{"formula": "LaIr2Ga2", "sg": "P4/nmm", "xc": "r²SCAN", "volume-specific absorption cross-section σ_abs/V of a small sphere in H₂O (400–700 nm) [μm²/μm³]": 14, "volume-specific absorption cross-section σ_abs/V of a small sphere in H₂O (700–1350 nm) [μm²/μm³]": 4.8}
{"formula": "Cu2MnSiTe4", "sg": "I-42m", "xc": "r²SCAN+rVV10 and PBEsol+U", "remark": "signs depend on the cell's orientation", "piezoelectric strain tensor component d14 [pC/N]": 1.7, "piezoelectric strain tensor component d36 [pC/N]": 0.9}
{"formula": "ZrTaFe", "sg": "Imma", "xc": "r²SCAN", "Fermi-level DOS including spin-orbit effects [per eV per atom]": 0.59, "E_coh (SOC) [eV per atom]": 5.97}
{"formula": "tetragonal Sn (101) on an orthorhombic PtGe2 (110) substrate, fit 3", "xc": "r²SCAN+rVV10", "work per unit area to separate the interface into two free surfaces [J/m²]": 1.16, "minimum atom–atom distance between film and substrate [angstrom]": 2.67, "ΔΦ (Sn relative to PtGe2) [eV]": -0.372}
{"formula": "vysotskite (palladium(II) sulfide)", "sg": "P4_2/m", "case": "Ca substituting for Pd (Ca_Pd) (site 3 of 3), substituted fraction x = 1/16", "xc": "r²SCAN+SOC", "substitution energy [eV]": -2.61}
{"formula": "Tl3CuZn2F9", "sg": "C2/m", "xc": "r²SCAN", "m*_DOS (electrons) [m_0]": 3.8, "CB effective density of states at 300 K [cm⁻³]": 1.8e+20, "energy separation to the next conduction band of the same spin [eV]": 3.03, "exchange splitting between the conduction band minima of the two spin channels [eV]": 2.96, "effective mass of holes [m_0]": 3.9, "valence band DOS mass [m_0]": 2.7}
{"formula": "RbMgAuS2", "sg": "Cmme", "xc": "r²SCAN+rVV10", "mean atomic volume [A^3/atom]": 25.0}
{"formula": "selenium monosulfide (SeS)", "sg": "Fddd", "xc": "r²SCAN+rVV10", "calculated density [g/cm³]": 2.60, "measured": "SeS (phase not stated): density 3.056 g/cm³ (273 K)"}
{"formula": "In3AsSe2S", "sg": "Pmn2_1", "xc": "r²SCAN+rVV10 and r²SCAN", "band center of the strongest IR absorption [cm-1]": 249, "infrared intensity I_IR of the strongest IR-active phonon [km/mol]": 273, "combined IR intensity of all vibrational modes [km/mol]": 1655, "frequency of the highest polar LO mode [cm-1]": 320}
{"formula": "PrSbTe", "sg": "P4/nmm", "xc": "r²SCAN+rVV10", "Fermi-level DOS projected onto Pr 5d orbitals (per eV per Pr atom)": 0.052, "Fermi-level DOS projected onto Sb 5s orbitals (per eV per Sb atom)": 0.025, "Fermi-level DOS projected onto Sb 5p orbitals (per eV per Sb atom)": 0.18, "Fermi-level DOS projected onto Te 5s orbitals (per eV per Te atom)": 0.006, "Fermi-level DOS projected onto Te 5p orbitals (per eV per Te atom)": 0.27}
{"formula": "Mn3In2F8", "sg": "C2/m", "xc": "r²SCAN+U+rVV10", "energy above the convex hull [meV/atom]": 88, "calculated density [g/cm³]": 3.91}
{"formula": "Fe2Ti3P6O24Te", "sg": "P1", "xc": "r²SCAN+U", "net magnetization [T]": 0.15}
{"formula": "ordered W0.5Mo0.5Pt2", "sg": "P4/mmm", "case": "+0.8% uniaxial strain parallel to [001]", "xc": "TPSS", "electronic density of states near the Fermi level (within about 0.2 eV) [states/eV per atom]": 0.692, "strain energy E_s [meV/atom]": 0.950, "σ (uniaxial, tension positive) [GPa]": 2.449}
{"formula": "Hg2OS", "sg": "P2", "xc": "r²SCAN+rVV10", "calculated density [g/cm³]": 8.68, "formation energy with respect to competing phases [meV/atom]": 59, "cohesive energy [eV per atom]": 2.36}
{"formula": "C8H5F", "sg": "P2_1", "xc": "r²SCAN+rVV10", "CBM effective mass [m_0]": 3.10}
{"formula": "BaMg2Ag2", "sg": "I4/mmm", "xc": "r²SCAN", "spectral extent of optical hyperbolicity [eV]": 0.00, "⟨ε_2^inter⟩ (800–2500 nm)": 37}